First-principles data

r²SCAN gives Mn₂HgC [R3̄m, rhombohedral] a volume of 13.0 Å^3/atom. r²SCAN predicts that LaCuGa [C2/m, monoclinic] has a modulus of rigidity of 26.7 GPa, a tensile modulus of 69.6 GPa, a Poisson coefficient of 0.30, a ρ of 6.99 g/cm3, a bulk modulus (K) of 55.3 GPa and a universal anisotropy index A^U of 1.1. r²SCAN+rVV10 gives Pm-3m HoMg(100) on P-4m2 AlGaAs2(001) [zincblende (100)] a minimum interfacial distance of 2.58 Å and an interface dipole of -1.17 eV. r²SCAN+rVV10 predicts that NaPuBr₆ [R3̄, rhombohedral] has a magnetization M of 0.00 μ_B/atom. r²SCAN gives SrAlSn3 [I4mm] a principal component of the electric field gradient at the strontium site of -3.04 ×10²¹ V/m², a quadrupole asymmetry parameter for strontium of 0.00, a magnitude of C_Q(Sr) of 22.4 MHz, a highest Sr NQR frequency of 3.74 MHz, a principal component of the electric field gradient at the aluminum site of -0.82 ×10²¹ V/m² and a quadrupole asymmetry parameter for aluminum of 0.00. r²SCAN predicts that Ba₃La₂(CO₃)₅F₂ [C2/m, monoclinic] has a mean LO phonon frequency ω_LO of 44 meV. r²SCAN+rVV10 gives In2NbBr4Cl2 [C2/m] an electron density-of-states effective mass of 2.9 m_e, an effective density of states in the conduction band at room temperature of 1.2e+20 per cm³, an energy offset of the next same-spin conduction band of 0.01 eV, a hole eff. mass of 2.0 m_e, a DOS effective mass m*_DOS (holes) of 3.0 m_e and a 300 K effective density of valence-band states N_V of 1.3e+20 per cm³. r²SCAN+rVV10 gives a film of NbP(001) [I4₁md] on PdGe(111) [Pnma] a minimum interfacial distance of 2.46 Å. GGA-PBEsol gives CsAcTeSe [R3m, rhombohedral] (uniaxially strained by +1% along [112̄0], zero transverse strain) (remark: without LO-TO splitting) a highest Γ-point phonon frequency of 128 cm⁻¹. r²SCAN+U gives Na3LiNiSeO6 [C2] a Bader volume averaged over Na sites of 7.6 Å^3, a Bader volume averaged over Li sites of 3.0 Å^3, a Bader volume averaged over Ni sites of 9.2 Å^3, a Bader volume averaged over Se sites of 6.6 Å^3 and a Bader volume averaged over O sites of 13.2 Å^3. r²SCAN gives Sr₂Pt₄ZnAl₃ [P4̄m2, tetragonal] a Drude plasma energy ħΩ_p of 4.83 eV, an rms band velocity at the Fermi level of 6.77 ×10⁵ m/s, a ρ·λ of 14.7 ×10⁻¹⁶ Ω m², a minimum plasma frequency of 3.56 eV, a maximum Drude plasma frequency of 5.35 eV and a resistivity–mean free path product along the best axis of 11.8 ×10⁻¹⁶ Ω m². r²SCAN with HSE06's shift predicts that amorphous Al₀.₆₁Nb₀.₃₉O₁.₈₉ (remark: a learned potential made the glass) has a theoretical Tauc band gap of 4.261 eV and a refractive index at a wavelength of 633 nm of 1.932.